Task: estimate the r²SCAN+rVV10 result for Cs₃Tl₂AgBr₉ (space group P-3m1).
Answer: Tl-site Vzz 1.52 ×10²¹ V/m², electric field gradient asymmetry η at the thallium nucleus 0.00, Ag-site Vzz -0.16 ×10²¹ V/m² and electric field gradient asymmetry η at the silver nucleus 0.00

Task: estimate the DFT (PBEsol) result for NaMg₄Ta₄WRu₂ (space group P4/mmm).
Answer: net magnetization 0.00 Bohr magnetons per atom

Q: What does DFT (r2SCAN) give for AgIn5S8 (space group F-43m)?
A: The shear modulus G is 22 GPa and the modulus of elasticity is 61 GPa.

Q: What does rVV10 give for CuPtF6 (space group R-3)?
A: The net magnetization is 0.12 Bohr magnetons per atom.

Q: What does mBEEF give for Sn₂Bi₂Te₅ (space group P-3m1) (remark: doubtful: it includes the strain energy of another functional's geometry)?
A: The ΔEf is -0.22 eV atom⁻¹.

Q: What does DFT (r2SCAN) give for ScRh2Ga (space group Fm-3m)?
A: The Bader volume averaged over Sc sites is 9.3 Å3, the Bader volume averaged over Rh sites is 18.5 Å3 and the Bader volume averaged over Ga sites is 12.8 Å3.

Q: What does DFT (PBEsol) give for orthorhombic Cu₃Ge(011) surface?
A: The surface energy is 1.27 J/m^2.

Task: estimate the hybrid DFT (HSE06) result for HfNbWC₂ (space group R3m).
Answer: computed band gap Eg 0.00 eV

Task: estimate the DFT (r2SCAN) result for double perovskite Ca₃OsO₆.
Answer: electron effective mass me* at 20° to [101] 4.9 m_e, me* along b 5.4 m_e and electron effective mass me* at 16° to [10−1] 12 m_e

Q: What does r²SCAN + SOC give for double perovskite Cs₂NaFeCl₆?
A: The anisotropy constant K is -0.012 MJ/m³ and the magnetocrystalline anisotropy (MCA) is -0.020 meV per magnetic atom.

Q: What does rev-vdW-DF2 give for ZnAs (space group Pbca)?
A: The ΔEf is -0.13 eV atom⁻¹.

Task: estimate the DFT (r2SCAN) result for La2RuGa6 (space group Fm-3m).
Answer: La-site Vzz 0.00 ×10²¹ V/m², Ru-site Vzz 0.00 ×10²¹ V/m², Ga-site Vzz -2.31 ×10²¹ V/m², electric field gradient asymmetry η at the gallium nucleus 0.00, abs(CQ) for Ga 9.56 MHz and highest nuclear quadrupole resonance frequency of gallium 4.78 MHz

Task: estimate the DFT (r2SCAN) result for a Co dopant on a Si site (next to 3 Ge and 1 Sn) in Si₂GeSn (space group R-3m) (1 in 16).
Answer: near-Fermi-level density of states (DOS, window half-width ≈ 0.4 eV) 0.152 states/eV per atom

Q: What does DFT (r2SCAN) give for LaCu₄Ag₈ (space group I4/mmm)?
A: The spectral width of the hyperbolic regime is 0.00 eV and the average interband ε₂ between 800 and 2500 nm is 61.

Task: estimate the DFT (LDA) result for Nb₄CuTe₈ (space group F-43m).
Answer: near-Fermi-level density of states (DOS, window half-width ≈ 0.4 eV) 0.837 states/eV per atom

Task: estimate the DFT (PBEsol) result for Ti₃Au₄(100) surface (space group I4/mmm) (6.7 Å film).
Answer: electron work function 4.05 eV

Q: What does PBE0 give for VOF₂ (space group I4cm)?
A: The largest site-resolved magnetic moment is 0.71 μ_B, the magnetic polarization J is 0.00 T and the E(lowest non-FM order) − E(FM) is -11 meV per magnetic atom.

Q: What does DFT (r2SCAN) give for Sc₂Rh₅Te (space group Pbam)?
A: The average interband ε₂ between 800 and 2500 nm is 35.

Q: What does DFT (r2SCAN) give for TaMnPd₁₄ (space group P4/mmm)?
A: The bulk resistivity times mean free path along the axis where the product is largest is 14.1 ×10⁻¹⁶ Ω m² and the current spin polarization is 6 %.

Task: estimate the r²SCAN + SOC result for C₁₀H₁₈P₂Pb (space group C2/c).
Answer: spin-splitting energy ΔE (VB) 0.00 meV, valence-band spin-splitting strength αv 0.00 eV Å, magnitude of the conduction-band spin splitting 0.00 meV and coefficient α of the linear-in-k spin splitting in the conduction band 0.00 eV Å

Q: What does r²SCAN+U give for YFeIrO₆ (space group P-31c)?
A: The n(Y 4d) per atom summed over filled states is 1.2, the Y 4d-band center vs. VBM (occupied states) is -3.81 eV, the n(Fe 3d) per atom summed over filled states is 5.6, the Fe 3d-band center vs. VBM (occupied states) is -6.54 eV, the n(Ir 5d) per atom summed over filled states is 6.1 and the Ir 5d-band center vs. VBM (occupied states) is -5.25 eV.

Task: estimate the MACE-MPA-0 (machine-learned potential) result for Rb₂CdGeS₄ (space group I-4).
Answer: ΔEf -0.84 eV atom⁻¹

Task: estimate the DFT (r2SCAN) result for HfNi₂Ga₅ (space group I4/mmm).
Answer: interband contribution to ε2 at 3 eV 18 and interband contribution to ε2 at 5 eV 12

Q: What does DFT (r2SCAN) give for Ba₂Ru₂ZnSb₄ (space group I4/mmm)?
A: The computed band gap Eg is 0.00 eV.